We ran r²SCAN on HfCs$_{2}$Br$_{4}$Cl$_{2}$ (space group C2/m) and found that its band gap E$_{g}$ neglecting spin-orbit coupling (r2SCAN) is 3.73 eV.
When La6BiTe5 (space group C2/m) is calculated with r2SCAN+rVV10, the 5d orbital population per La atom (occupied states) is 2.2, the 4f orbital population per La atom (occupied states) is 0.2, the DOS-weighted average of E − E$_{F}$ over occupied La 4f states is -1.93 eV, the 6s orbital population per Bi atom (occupied states) is 1.5, the DOS-weighted average of E − E$_{F}$ over occupied Bi 6s states is -11.00 eV and the 6p orbital population per Bi atom (occupied states) is 3.7.
We ran TASK on CoHgC$_{4}$N$_{4}$Se$_{4}$ (space group I$\bar{4}$) and found that its largest local magnetic moment (spin contribution) is 2.628 μB.
We ran r2SCAN+rVV10 on MgAg(100) on a rhombohedral Ga$_{2}$O$_{3}$(01$\bar{1}$2) substrate (remark: this method failed a lab check: work of separation) and found that its work of separation per unit area is 1.83 J m-2.
When the (11$\bar{2}$0) face of Rb$_{3}$H$_{6}$TeO$_{6}$Cl$_{3}$ (space group R$\bar{3}$c) (terminated by Cl over 2 Rb) is calculated with r²SCAN, the out-of-plane displacement of outer chlorine atoms (positive away from the slab centre) is -0.04 Å.
We ran r²SCAN on the (10$\bar{1}$0) face of ψ-In$_{2}$Au$_{3}$ (terminated by half a layer of AuIn over Au) and found that its workfunction is 4.51 eV.
When La2CoRhO6 (space group C2/m) is calculated with r2SCAN+U, the magnetisation μ$_{0M}$ is 0.38 T and the spin polarization of the density of states at the Fermi level is -98 %.
When CdCu$_{2}$GeTeS$_{3}$ (space group C2) is calculated with HSE06, the total magnetic moment per atom is 0.00 μ_B/atom.
When ordered Ca$_{2}$Mg$_{0.5}$Zn$_{0.5}$ (space group F$\bar{4}$3m) is calculated with r²SCAN, the d ln M/d ln V is -0.90 and the hydrostatic bulk modulus is 24.6 GPa.
When WLaBO$_{6}$ (space group P2$_{1}$) is calculated with r²SCAN (remark: signs depend on the cell's orientation), the electronic EO coefficient r$_{61}$^el is -0.36 pm/V, the electronic EO coefficient r$_{22}$^el is 0.06 pm/V, the electronic EO coefficient r$_{12}$^el is -0.37 pm/V, the electronic EO coefficient r$_{43}$^el is -0.20 pm/V, the electronic EO coefficient r$_{41}$^el is 0.11 pm/V and the electronic EO coefficient r$_{63}$^el is 0.11 pm/V.
We ran r²SCAN on MnGeO$_{4}$ (space group P2/c) and found that its phonon mean free path at 50% cumulative lattice thermal conductivity at 300 K (BTE, r2SCAN) is 97.2 nm, its τ$_{4ph}$⁻¹/τ$_{tot}$⁻¹ for heat-carrying modes (r2SCAN-BTE, T = 300 K) is 1.8 % and its r2SCAN-calculated κ$_{ph}$/CLTE at T = 300 K is 5.39 MW/m.
We ran PBE0 on the $\mathrm{Ge_{Zr}}$-$\mathrm{Hf_{Zr}}$ complex in monoclinic zirconia (space group P2$_{1}$/c) and found that its binding energy for ($\mathrm{Ge_{Zr}}$–$\mathrm{Hf_{Zr}}$)$^{+}$ formed from $\mathrm{Ge_{Zr}}^{+}$ + $\mathrm{Hf_{Zr}}^{0}$ (> 0 is attractive) is 0.02 eV, its binding energy for ($\mathrm{Ge_{Zr}}$–$\mathrm{Hf_{Zr}}$)$^{0}$ formed from $\mathrm{Ge_{Zr}}^{0}$ + $\mathrm{Hf_{Zr}}^{0}$ (> 0 is attractive) is 0.01 eV and its binding energy for ($\mathrm{Ge_{Zr}}$–$\mathrm{Hf_{Zr}}$)$^{2-}$ formed from $\mathrm{Ge_{Zr}}^{2-}$ + $\mathrm{Hf_{Zr}}^{0}$ (> 0 is attractive) is 0.02 eV.
We ran r²SCAN on BiLuSr$_{2}$O$_{6}$ (space group P2$_{1}$/c) and found that its 6p orbital population per Bi atom (occupied states) is 1.1, its DOS-weighted average of E − E$_{VBM}$ over occupied Bi 6p states is -3.80 eV, its 2p orbital population per O atom (occupied states) is 5.1 and its DOS-weighted average of E − E$_{VBM}$ over occupied O 2p states is -1.59 eV.
When Zn$_{2}$CuNiLa (space group Imm2) is calculated with r²SCAN, the average atomic basin volume of lanthanum from Bader analysis is 21.8 Å3, the average atomic basin volume of nickel from Bader analysis is 16.7 Å3, the average atomic basin volume of copper from Bader analysis is 16.2 Å3 and the average atomic basin volume of zinc from Bader analysis is 16.6 Å3.
When Pd$_{2}$Y$_{2}$B$_{2}$CN (space group P4mm) is calculated with r²SCAN, the interband ε$_{2}$ averaged over 800–2500 nm is 8.7.
We ran TM on Ni$_{2}$CaAs$_{2}$ (space group P4/nmm) (ε$_{biax}$ = -4.5% in the (001) plane) (remark: doubtful: the k-mesh, or the interpolation on it, may be too coarse) and found that its electronic density of states near the Fermi level (within about 0.2 eV) is 0.570 states/eV per atom.